Computed values

Task: estimate the r2SCAN+U shifted to the HSE06 gap result for K2MoCl2F4 (C2/m).
Answer: long-wavelength refractive index 1.53, ion-clamped dielectric constant 2.33, refractive index n (λ = 589 nm) 1.55, long-wavelength refractive-index anisotropy 0.105, Δn(589 nm) 0.119 and direct-transition absorption onset at α = 1 × 10⁴ cm⁻¹ 4.85 eV

Q: What does r2SCAN+U shifted to the HSE06 gap give for NaFe3V3O12 (P1)?
A: The long-wavelength refractive index is 2.24, the ion-clamped dielectric constant is 5.00, the refractive index n (λ = 589 nm) is 2.26, the long-wavelength refractive-index anisotropy is 0.095, the Δn(589 nm) is 0.162 and the direct-transition absorption onset at α = 1 × 10⁴ cm⁻¹ is 1.11 eV.

Q: What does r2SCAN shifted to the HSE06 gap give for CsAgIrF6 (C2)?
A: The long-wavelength refractive index is 1.56, the ion-clamped dielectric constant is 2.44, the refractive index n (λ = 589 nm) is 1.77, the long-wavelength refractive-index anisotropy is 0.120, the Δn(589 nm) is 0.478 and the direct-transition absorption onset at α = 1 × 10⁴ cm⁻¹ is 2.17 eV.

Q: What does r2SCAN+rVV10 shifted to the HSE06 gap give for CaLaAsSe (R3m)?
A: The long-wavelength refractive index is 2.84, the ion-clamped dielectric constant is 8.04, the refractive index n (λ = 589 nm) is 3.48, the long-wavelength refractive-index anisotropy is 0.088, the Δn(589 nm) is 0.035 and the direct-transition absorption onset at α = 1 × 10⁴ cm⁻¹ is 1.79 eV.